{"compound": "Rb3LuBrCl5", "space_group": "P1", "method": "PBEsol", "mean electronic relative permittivity": 2.598, "long-wavelength refractive index (mean over directions)": 1.612}
{"compound": "SnSe(010) [Cmcm]/SrIn2P2(0001) interface, coincidence cell 2", "method": "r2SCAN+rVV10 with HSE06 band edges", "valence offset (film less substrate) [eV]": -0.317, "conduction offset (film less substrate) [eV]": -0.830}
{"compound": "barium calcium oxide BaCa2O3", "space_group": "P-3m1, trigonal", "system": "300 K", "method": "r2SCAN", "lattice thermal conductivity [W/(m K)]": 4.0, "isotopically pure lattice thermal conductivity [W/(m K)]": 4.0, "lattice thermal conductivity in 100 nm grains [W/(m K)]": 3.1, "lattice thermal diffusivity [mm²/s]": 1.7, "isochoric heat capacity [MJ/(m³ K)]": 2.28, "heat capacity weighted anharmonic linewidth percent of frequency": 3.5}
{"compound": "a-S46As29Ge15Te10", "method": "r2SCAN", "remark": "a learned potential made the glass", "static dielectric constant": 9.360}
{"compound": "Sc4Ni2InSi4", "space_group": "C2/m", "method": "r2SCAN", "shear modulus [GPa]": 76.1, "Young's modulus [GPa]": 188, "Poisson ratio": 0.23, "density [g/cm³]": 4.81, "hydrostatic bulk modulus [GPa]": 117, "universal anisotropy index": 0.36}
{"compound": "La2Ir2Zn", "space_group": "C2/c", "method": "r2SCAN", "unscreened plasma energy of free electrons [eV]": 2.26, "least unscreened plasma energy over polarisations [eV]": 2.05, "lowest plasmon [eV]": 12.08, "sunlight absorbed by an opaque piece [%]": 46, "daylight through a 10 nm film [%]": 25, "width of hyperbolic range [eV]": 0.00}
{"compound": "GaSbS3", "space_group": "Pnma, orthorhombic", "method": "HSE06", "calculated layer band gap [eV]": 2.60}
{"compound": "BaSrTiRuO6", "space_group": "F-43m, cubic", "system": "+4.5% strain along [111], no Poisson relaxation", "method": "r2SCAN+D3(BJ)", "magnetic moment [μB per atom]": 0.20}
{"compound": "cesium scandium plutonium telluride Cs3ScPu2Te6", "space_group": "C2/m, monoclinic", "method": "r2SCAN+rVV10", "band centre from the valence band top (filled shells, Pu 5f) [eV]": -0.77, "electrons per atom (filled shells, Te 5s)": 1.7, "band centre from the valence band top (filled shells, Te 5s) [eV]": -10.48, "electrons per atom (filled shells, Te 5p)": 4.7, "band centre from the valence band top (filled shells, Te 5p) [eV]": -1.95}
{"compound": "strontium magnesium oxide SrMgO2", "space_group": "Pnma, orthorhombic", "method": "r2SCAN", "energy above hull [meV/atom]": 104, "cohesive energy [eV/atom]": 5.17, "density [g/cm³]": 4.33}
{"compound": "C16H15N3O", "space_group": "P21, monoclinic", "method": "r2SCAN+rVV10", "mean Bader basin volume (C) [Å³]": 10.1, "mean Bader basin volume (H) [Å³]": 6.3, "mean Bader basin volume (O) [Å³]": 18.1, "mean Bader basin volume (N) [Å³]": 13.0}
{"compound": "mawsonite (Cu6Fe2SnS8)", "system": "(100) surface, outermost layer Cu2S2, subsurface CuFe2S2 and, on the other side, outermost layer CuSnS2, subsurface Cu2S2", "method": "r2SCAN", "mean surface energy [J/m²]": 0.57, "mean tensile surface stress averaged over directions [N/m]": 0.4}
{"compound": "Ca2Ta2O7", "space_group": "Fd-3m", "system": "holes", "method": "HSE06 with spin–orbit coupling", "Seebeck coefficient at 900 K (doping 1e+18 per cm³) [μV/K]": 818, "Seebeck coefficient at 900 K (doping 1e+19 per cm³) [μV/K]": 620, "Seebeck coefficient at 900 K (doping 1e+20 per cm³) [μV/K]": 422, "Seebeck coefficient at 900 K (doping 1e+21 per cm³) [μV/K]": 224}
{"compound": "vanadium nitride VN", "space_group": "I41md, tetragonal", "method": "r2SCAN", "mean phonon frequency (V) [cm-1]": 369, "mean phonon frequency (N) [cm-1]": 583}
{"compound": "NaGeBiTe3", "space_group": "P3m1", "method": "rVV10", "remark": "doubtful: it includes the strain energy of another functional's geometry", "formation energy [eV per atom]": -0.37}
{"compound": "Tl3Fe2Cl9", "space_group": "P-3m1", "method": "r2SCAN+U+rVV10", "energy above hull [meV/atom]": 0.0, "density [g/cm³]": 5.04, "formation energy with spin-orbit coupling [eV/atom]": -1.093}
{"compound": "C10H8CoN2O6V2", "space_group": "P-1, triclinic", "method": "r2SCAN+rVV10", "bulk over shear modulus": 2.34, "longitudinal sound speed [km/s]": 4.40, "transverse sound speed [km/s]": 2.30, "mean sound speed [km/s]": 2.57, "Debye temperature [K]": 345, "minimum lattice thermal conductivity [W/(m K)]": 1.0}
{"compound": "YTiP", "space_group": "P4/nmm", "method": "r2SCAN", "bulk modulus [GPa]": 106}
{"compound": "manganese silicide Mn2Si", "space_group": "P63/mmc, hexagonal", "method": "r2SCAN", "absorption of a small sphere in water (400 to 700 nm) [μm²/μm³]": 17, "absorption of a small sphere in water (700 to 1350 nm) [μm²/μm³]": 5.9}
{"compound": "TiSb2(101)/Ag2BaS2(10-11) interface", "method": "r2SCAN+rVV10", "remark": "this method failed a lab check: work of separation", "work of separation [J/m²]": 0.71}
{"compound": "AgH4MoNSe4", "space_group": "I-4, tetragonal", "system": "lattice parameters set to AgH4MoNS4 values", "method": "rVV10", "remark": "without LO-TO splitting", "highest zone-center phonon [cm⁻¹]": 3209}
{"compound": "Ba2SH2", "space_group": "P-3m1", "system": "As substituting for S, 1 in 6", "method": "r2SCAN50", "net spin moment of the cell [μB]": 1, "largest spin moment on one atom [μB]": 0.363}
{"compound": "GeOF2", "space_group": "Pnna", "method": "r2SCAN with spin–orbit coupling", "valence spin splitting [meV]": 0.00, "valence spin splitting coefficient α [eV Å]": 0.00, "conduction spin splitting [meV]": 0.00, "conduction spin splitting coefficient α [eV Å]": 0.00}
{"compound": "SnSb2Te4", "space_group": "Cmcm, orthorhombic", "method": "r2SCAN+rVV10", "absorption of a small sphere in water (400 to 700 nm) [μm²/μm³]": 9.5, "absorption of a small sphere in water (700 to 1350 nm) [μm²/μm³]": 2.0}